DFT results

Formula, Method, Result
BaSnF₆(10-10) covered by BiOF(001), r²SCAN+rVV10 with HSE06 band edges, valence offset (film less substrate) 3.37 eV
RbO(011) covered by ScNbO₄(11-1), r²SCAN+rVV10 with HSE06 band edges, valence offset (film less substrate) -3.87 eV; conduction offset (film less substrate) -2.23 eV
La₂GeI₂(0001) covered by LiBr(100), r²SCAN+rVV10 with HSE06 band edges, valence offset (film less substrate) -1.76 eV; conduction offset (film less substrate) 3.74 eV
CaF₂(111) covered by ScAl₃N₄(010) [wurtzite (11-20)], r²SCAN+rVV10 with HSE06 band edges, valence offset (film less substrate) 4.30 eV; conduction offset (film less substrate) -0.15 eV
P63/mmc WSe2(0001) on C2/c BiO2(100), r²SCAN+rVV10 with HSE06 band edges, valence offset (film less substrate) 1.14 eV; conduction offset (film less substrate) 0.25 eV
cubic LaAlO₃(110) covered by trigonal Si₃N₄(10-10), r²SCAN+rVV10 with HSE06 band edges, valence offset (film less substrate) 2.41 eV; conduction offset (film less substrate) 3.68 eV
TiCoSb(110) covered by Ge(110), r²SCAN+rVV10 with HSE06 band edges, valence offset (film less substrate) 0.388 eV; conduction offset (film less substrate) -0.341 eV
cubic PbTiO₃(100) covered by MgBr₂(0001), r²SCAN+rVV10 with HSE06 band edges, valence offset (film less substrate) -1.65 eV; conduction offset (film less substrate) 1.10 eV